crystal  symmetry  system  functional  remark  result
EuGa2  P6/mmm, no. 191  -  r²SCAN  -  elastic shear modulus 41.7 GPa; elastic modulus 98.7 GPa; Poisson's ratio σ 0.18; mass per unit volume 6.79 g/cm3; bulk modulus 48.5 GPa; universal anisotropy 0.46
Ce3UN6  R-3, no. 148  -  r²SCAN  -  nearest-neighbour bond length d(U–N) 2.18 Å; nearest-neighbour bond length d(Ce–N) 2.33 Å
GaMo4Se8  F-43m  (100) surface, ending in 4 Se over 2 Mo, from the bulk band edges  HSE06  -  CBM depth below vacuum 4.63 eV
Fe2GaAl  P4/mmm, no. 123  -  r²SCAN  metallic, and in good metals electrons carry most of the heat  bulk modulus divided by modulus of rigidity 1.74; compressional wave velocity 6.09 km s⁻¹; shear-wave speed cs 3.47 km s⁻¹; mean sound velocity vm 3.86 km s⁻¹; T_Debye 491 K; theoretical minimum κL 1.3 W/(m K)
HfMnAu6  C2/m, no. 12  -  r²SCAN + spin-orbit coupling  -  upper bound on (BH)_max 28 kJ/m³; spin magnetisation 0.38 T
MgMnF6  P-31c, no. 163  -  r²SCAN+U  -  Mn quadrupolar coupling magnitude 2.00 MHz; Mn NQR frequency ν_NQR (highest line) 0.599 MHz; electric field gradient (EFG) Vzz at fluorine nuclei 15.1 ×10²¹ V/m²; electric field gradient asymmetry η at the fluorine nucleus 0.15
Ca3MgO4  Pmmm, no. 47  holes  HSE06 + spin-orbit coupling  -  thermoelectric power (TEP) at 900 K with doping of 1e+18 per cubic centimetre 801 μV K⁻¹; thermoelectric power (TEP) at 900 K with doping of 1e+19 per cubic centimetre 603 μV K⁻¹; thermoelectric power (TEP) at 900 K with doping of 1e+20 per cubic centimetre 405 μV K⁻¹; thermoelectric power (TEP) at 900 K with doping of 1e+21 per cubic centimetre 216 μV K⁻¹
LaScAgZn  F-43m  -  r²SCAN  metallic, and in good metals electrons carry most of the heat  bulk modulus divided by modulus of rigidity 3.27; compressional wave velocity 3.80 km s⁻¹; shear-wave speed cs 1.77 km s⁻¹; mean sound velocity vm 1.99 km s⁻¹; T_Debye 207 K; theoretical minimum κL 0.50 W/(m K)
YCu5 (0001) [P6/mmm]/indium fluoride (0001) [R-3c] junction  -  -  r²SCAN+rVV10  -  shortest nearest-neighbor distance across the interface 2.16 Å; interface dipole potential step ΔV -0.776 eV
Na2LiMgH5  Cmc21, no. 36  -  HSE06  -  calculated bandgap energy 3.75 eV
CoP3O9  P-1, no. 2  -  r²SCAN+U  -  calculated bandgap energy 0.79 eV
interface of strontium zirconate with La0.5Bi0.5In0.25Lu0.75O3, pseudomorphic on SrZrO3(001)  -  -  a dielectric-dependent hybrid + spin-orbit coupling  this method failed a lab check: barrier for electrons  conduction-band edge of La0.5Bi0.5In0.25Lu0.75O3 above that of SrZrO3 -0.804 eV